Computed values

compound	functional	remark	result
Cu$_{11}$Sb$_3$ with zinc occupying 3 out of 6 antimony sites	r²SCAN	-	relative volume change upon formation from the pure elements -7.65 %; formation energy (E$_{form}$) 0.0142 eV/atom; energy above competing phases 0.037 eV/atom
Cu$_3$Sn with bismuth occupying 1 out of 10 tin sites	r²SCAN	-	relative volume change upon formation from the pure elements -9.56 %; formation energy (E$_{form}$) 0.0221 eV/atom; energy above competing phases 0.046 eV/atom
stoichiometric Cu$_2$Al$_3$	r²SCAN	-	relative volume change upon formation from the pure elements 2.93 %; formation energy (E$_{form}$) -93.0 kJ/mol; energy above competing phases -0.90 kJ/mol
Cu$_3$Sn with nickel occupying 9 out of 30 copper sites	r²SCAN	-	relative volume change upon formation from the pure elements -11.7 %; formation energy (E$_{form}$) -0.0544 eV/atom; energy above competing phases 0.070 eV/atom
Cu$_3$Sn with Ag substituted for 6 of the 30 Cu atoms and Ga for 2 of the 10 Sn atoms	r²SCAN	it fails the test of stability	relative volume change upon formation from the pure elements -7.54 %; formation energy (E$_{form}$) 0.00910 eV/atom; energy above competing phases 0.049 eV/atom
stoichiometric Au$_2$Ga	r²SCAN	-	relative volume change upon formation from the pure elements -4.95 %; formation energy (E$_{form}$) -39.6 kJ/mol; energy above competing phases 2.64 kJ/mol; Young's modulus 87.0 GPa; bulk modulus of elasticity 122 GPa; shear modulus of elasticity 32 GPa
AgIn with Zn on 2 of 10 Ag sites	r²SCAN	it fails the test of stability	relative volume change upon formation from the pure elements -3.63 %; formation energy (E$_{form}$) 0.0243 eV/atom; energy above competing phases 0.068 eV/atom
stoichiometric CuAl	r²SCAN	-	relative volume change upon formation from the pure elements 0.08 %; formation energy (E$_{form}$) -46.00 kJ/mol; energy above competing phases -6.32 kJ/mol; Young's modulus 196.000 GPa; bulk modulus of elasticity 126.7 GPa; shear modulus of elasticity 78.9 GPa
Pt2Al3 with Co on 1 of 8 Pt sites	r²SCAN	-	relative volume change upon formation from the pure elements 1.21 %; formation energy (E$_{form}$) -0.991 eV/atom; energy above competing phases 0.020 eV/atom
stoichiometric NiAl	r²SCAN	-	relative volume change upon formation from the pure elements -11.2 %; formation energy (E$_{form}$) -130.6 kJ/mol; energy above competing phases -11.0 kJ/mol
Cu5Sn4 with Bi on 2 of 12 Sn sites	r²SCAN	-	relative volume change upon formation from the pure elements -7.19 %; formation energy (E$_{form}$) 0.0039 eV/atom; energy above competing phases 0.0423 eV/atom
Ni$_3$Sn$_4$ with zinc occupying 4 out of 9 nickel sites	r²SCAN	it fails the test of stability	relative volume change upon formation from the pure elements -6.50 %; formation energy (E$_{form}$) -0.0959 eV/atom; energy above competing phases 0.058 eV/atom
Au$_3$In$_2$ with bismuth occupying 1 out of 8 indium sites	r²SCAN	-	relative volume change upon formation from the pure elements 0.473 %; formation energy (E$_{form}$) -0.181 eV/atom; energy above competing phases 0.0098 eV/atom
Ni3Al4	r²SCAN	-	relative volume change upon formation from the pure elements -4.88 %; formation energy (E$_{form}$) -441.7 kJ/mol; energy above competing phases -1.75 kJ/mol
Cu10Sn3 with Zn on 3 of 6 Sn sites	r²SCAN	it fails the test of stability	relative volume change upon formation from the pure elements -4.58 %; formation energy (E$_{form}$) -0.0135 eV/atom; energy above competing phases 0.0234 eV/atom
AgIn with Cu substituted for 4 of the 10 Ag atoms and Ga for 3 of the 10 In atoms	r²SCAN	it fails the test of stability	relative volume change upon formation from the pure elements -4.87 %; formation energy (E$_{form}$) 0.0317 eV/atom; energy above competing phases 0.099 eV/atom
stoichiometric Pt$_2$Al	r²SCAN	-	relative volume change upon formation from the pure elements -5.70 %; formation energy (E$_{form}$) -262.2 kJ/mol; energy above competing phases -6.0 kJ/mol
Au5Sn with Ga on 2 of 4 Sn sites	r²SCAN	-	relative volume change upon formation from the pure elements -3.40 %; formation energy (E$_{form}$) -0.0316 eV/atom; energy above competing phases 0.037 eV/atom
CuSn with Ni on 2 of 10 Cu sites	r²SCAN	-	relative volume change upon formation from the pure elements -6.29 %; formation energy (E$_{form}$) -0.1026 eV/atom; energy above competing phases -0.0065 eV/atom
Ni$_3$Sn$_4$ with Au substituted for 1 of the 9 Ni atoms and In for 1 of the 12 Sn atoms	r²SCAN	-	relative volume change upon formation from the pure elements -11.0 %; formation energy (E$_{form}$) -0.231 eV/atom; energy above competing phases 0.019 eV/atom
Ni$_3$Sn$_4$ with silver occupying 3 out of 9 nickel sites	r²SCAN	-	relative volume change upon formation from the pure elements -7.80 %; formation energy (E$_{form}$) -0.135 eV/atom; energy above competing phases 0.031 eV/atom
PtSn with indium occupying 3 out of 10 tin sites	r²SCAN	-	relative volume change upon formation from the pure elements -4.49 %; formation energy (E$_{form}$) -0.667 eV/atom; energy above competing phases -0.021 eV/atom
Co$_3$Sn$_2$ with iron occupying 1 out of 12 cobalt sites	r²SCAN	-	relative volume change upon formation from the pure elements -11.6 %; formation energy (E$_{form}$) 0.0216 eV/atom; energy above competing phases 0.055 eV/atom
NiSn with platinum occupying 1 out of 10 nickel sites	r²SCAN	-	relative volume change upon formation from the pure elements -9.94 %; formation energy (E$_{form}$) -0.312 eV/atom; energy above competing phases 0.00070 eV/atom
stoichiometric AuGa	r²SCAN	-	relative volume change upon formation from the pure elements -3.50 %; formation energy (E$_{form}$) -42.14 kJ/mol; energy above competing phases -7.26 kJ/mol; Young's modulus 80.900 GPa; bulk modulus of elasticity 102.2 GPa; shear modulus of elasticity 29.6 GPa
CuSn with cobalt occupying 4 out of 10 copper sites	r²SCAN	-	relative volume change upon formation from the pure elements -7.39 %; formation energy (E$_{form}$) -0.0177 eV/atom; energy above competing phases 0.0182 eV/atom
AuSn4 with Fe on 2 of 4 Au sites and Pb on 2 of 16 Sn sites	r²SCAN	-	relative volume change upon formation from the pure elements -2.11 %; formation energy (E$_{form}$) 0.0144 eV/atom; energy above competing phases 0.066 eV/atom
AuSn$_4$ with zinc occupying 2 out of 4 gold sites	r²SCAN	-	relative volume change upon formation from the pure elements 0.664 %; formation energy (E$_{form}$) 0.00192 eV/atom; energy above competing phases 0.060 eV/atom
Ni$_5$Al$_3$ with Fe substituted for 5 of the 15 Ni atoms and In for 4 of the 9 Al atoms	r²SCAN	it fails the test of stability	relative volume change upon formation from the pure elements -11.2 %; formation energy (E$_{form}$) -0.193 eV/atom; energy above competing phases 0.18 eV/atom
Cu7In3 with Zn on 8 of 28 Cu sites and Pb on 4 of 12 In sites	r²SCAN	it fails the test of stability	relative volume change upon formation from the pure elements -6.01 %; formation energy (E$_{form}$) 0.0389 eV/atom; energy above competing phases 0.0996 eV/atom
CuGa$_2$ with Fe substituted for 1 of the 7 Cu atoms and Bi for 3 of the 14 Ga atoms	r²SCAN	it fails the test of stability	relative volume change upon formation from the pure elements -7.46 %; formation energy (E$_{form}$) 0.0478 eV/atom; energy above competing phases 0.12 eV/atom
stoichiometric Cu$_7$In$_3$	r²SCAN	-	relative volume change upon formation from the pure elements -9.40 %; formation energy (E$_{form}$) -36.6 kJ/mol; energy above competing phases -15 kJ/mol; Young's modulus 124 GPa; bulk modulus of elasticity 118 GPa; shear modulus of elasticity 47 GPa